Task: estimate the PBEsol result for YW4Cu3O12 in Im-3, No. 204.
Answer: theoretical band gap 0.0 eV

In the lab, BaSi2 (phase not stated) shows a band gap of 1.3 eV (indirect, approximate).
Q: What does HISS give for cubic barium disilicide?
A: The theoretical band gap is 0.5 eV.